DFT results

## KCu2TaS4 (Ama2)
r²SCAN results
E_hull: 0.0 meV/atom
cohesive energy of the solid: 4.56 eV/atom
mass density: 4.17 g cm⁻³
formation energy per atom including spin-orbit coupling: -1.005 eV/atom

## NaMnHTe (P-6m2)
r2SCAN+rVV10 results
calculated smallest direct band-gap energy E_g,dir: 1.41 eV